DFT results

At the r2SCAN+rVV10 level, Fr2TcBr6 (space group Fm-3m) shows a hull distance of 0.0 meV/atom, a volumetric mass density of 5.46 g/cm3 and a ΔEf with SOC of -1.336 eV per atom. According to r²SCAN, Cs2InW3O12 (space group No. 166) has a volume per atom of 15.9 Å³/atom. At the r²SCAN level, CeSi2O6 (space group No. 162) shows a net magnetic moment μ of 0.00 μB/atom. At the r2SCAN+rVV10 level, Tl2PbZrS4 (space group No. 15) shows an electron mass 22° off the [10−1] direction of 0.26 m0, an effective mass of electrons along the crystallographic b axis of 0.37 m0 and an electron mass 22° off the [101] direction of 0.48 m0. At the WC level, α-GeTe (space group R3m) (+1% uniaxial strain along [1-100]) shows an E_strained − E_unstrained of 0.611 meV/atom and an applied uniaxial stress (σ > 0 for tension) of 0.736 GPa. According to r2SCAN+rVV10, Al2O3-doped ZrO2 glass (19.8 mol% Al2O3) (remark: a learned potential made the glass; this method failed its lab check; its conductivities tend to be low) has an Allen-Feldman thermal conductivity at 300 K of 1.06 W/m·K and a thermal diffusivity κ/(ρc) at 300 K of 0.424 mm²/s. At the r2SCAN+rVV10 level, strontium dialuminate (SrAl4O7) (space group No. 15) shows a compression modulus of 116 GPa. According to rMS-RPBEl, GeSi9C2 (space group P3m1) (on the lattice of SnSi9C2) has a near-Fermi-level density of states (DOS, window half-width ≈ 0.4 eV) of 0.101 states/eV per atom. At the r²SCAN level, MgRh3Si7 (space group No. 167) shows a G of 73.5 GPa, an elastic modulus of 191 GPa, a ν of 0.30, a volumetric mass density of 5.46 g/cm3, an incompressibility K of 160 GPa and a Ranganathan–Ostoja-Starzewski anisotropy index of 0.05. At the r2SCAN+rVV10 with HSE06 band edges level, P63/mmc InGaO3(0001) on Fddd Ag2SeO4(001) shows a valence-band edge of InGaO3 above that of Ag2SeO4 of -0.0878 eV and a conduction-band edge of InGaO3 above that of Ag2SeO4 of 1.17 eV. According to r²SCAN, ZrNb2Sb (space group No. 63) has a G of 53.4 GPa, an elastic modulus of 143 GPa, a ν of 0.34, a volumetric mass density of 8.13 g/cm3, an incompressibility K of 146 GPa and a Ranganathan–Ostoja-Starzewski anisotropy index of 1.2. At the r2SCAN+rVV10 with HSE06 band edges level, F-43m InAs(110) covered by C2/c LiTa3O8(110) shows a valence-band edge of LiTa3O8 above that of InAs of -3.52 eV and a conduction-band edge of LiTa3O8 above that of InAs of 1.09 eV. At the r2SCAN+rVV10 level, the (010) facet of Ba2Cd2Sb3 (space group No. 12) (Ba2Cd2Sb3-terminated, with Ba2Cd2Sb3 beneath) shows a surface energy γ of 0.69 J/m². At the r²SCAN level, Zr3C2N (space group P-3m1) shows a stiffness coefficient c11 of 483 GPa, a stiffness coefficient c12 of 120 GPa, a stiffness coefficient c13 of 121 GPa, a stiffness coefficient c33 of 473 GPa, a stiffness coefficient c44 of 184 GPa and a stiffness coefficient c14 of 4.2 GPa. According to r2SCAN+U+rVV10, MgCo5MnO12 (space group P1) has an in-plane electron mass of 3.8 m0, a conduction-band density-of-states effective mass of 6.9 m0, an effective conduction band density of states (300 K) of 4.6e+20 cm^-3, a separation between the lowest conduction band and the next one of the same spin of 0.05 eV, an exchange splitting between the conduction band minima of the two spin channels of 0.02 eV and a mh* of 3.5 m0. At the r2SCAN+U level, V4O7F5 (space group P1) shows a volume per atom of 12.2 Å³/atom. At the r²SCAN level, YSc2RhGa3Ge2 (space group No. 38) shows a plasma frequency of 2.74 eV, a r.m.s. Fermi speed of 4.54 ×10⁵ m/s, a resistivity–mean free path product (ρλ) of 30.8 ×10⁻¹⁶ Ω m², a smallest principal plasma frequency of 2.52 eV, a largest principal plasma frequency of 2.98 eV and a ρλ product along the best axis of 23.3 ×10⁻¹⁶ Ω m². At the r2SCAN+rVV10 level, TlAgHg2Cl6 (space group C2/c) shows a calculated E_gap of 2.41 eV. At the r²SCAN level, Ba2PtO4 (space group No. 142) shows an average Bader charge of Ba of 1.55 e, an average Bader charge of Pt of 1.53 e and an average Bader charge of O of -1.16 e. At the r²SCAN level, AgSn4(PO4)6 (space group No. 2) (at a temperature of 300 K) shows a cubic-to-harmonic force ratio in percent at classical thermal displacements of 14. At the r2SCAN+U level, a random alloy of V0.125Ti0.875O2 (space group P42/mnm) (remark: The cell didn't keep the structure that is given, since the atoms of one kind of site moved 0.10 Å together, so its values are those of a distorted form) shows an average magnitude of the local V spin moment (atomic spheres) of 0.80 Bohr magnetons. At the PBEsol level, Au2InBi (space group No. 123) (-1.5% [100] uniaxial strain) shows a volume per atom of 23.8 Å³/atom. At the r²SCAN level, KCoAu3(CN)6 (space group P312) shows an EFG tensor eigenvalue Vzz for K of 1.10 ×10²¹ V/m², an EFG asymmetry parameter η at the K site of 0.00, a K NQCC (absolute value) of 1.60 MHz, a highest NQR transition frequency for K of 0.800 MHz, an EFG tensor eigenvalue Vzz for Co of 11.4 ×10²¹ V/m² and an EFG asymmetry parameter η at the Co site of 0.00. According to r²SCAN, the (10-10) facet of Y3CuGeSe7 (space group No. 173) has a surface energy γ of 0.56 J/m².